Simulation summary

* Ga₃SbNAs₃ (Amm2): BEEF-vdW volume of the unit cell (Z = 2) 370.0 Å³
* Ca12Al14O33 (I-4): r²SCAN volume of the unit cell 1715 Å³, number of formula units Z 2
* cubic rubidium tribromoplumbate (Pm-3m): revPBE+D3(BJ) volume of the unit cell (Z = 1) 208.3 Å³
* Sc₂Al (P6₃/mmc): revTPSS volume of the unit cell 125.6 Å³, number of atoms in the cell 6
* Bi₃CoRu₃O₁₃ (Cm): r²SCAN volume of the unit cell 512.4 Å³, number of formula units Z 2
* rutile-type ruthenia: GGA-PBE volume of the unit cell 63.89 Å³, number of formula units Z 2
* Tm6Hf3V4Pt (P63/mmc): GGA-PBE volume of the unit cell (28 atoms) 633.4 Å³, volume per atom 22.62 Å³
* Zr4TeSe (C2/m): HSE volume of the unit cell 549.8 Å³, number of formula units Z 4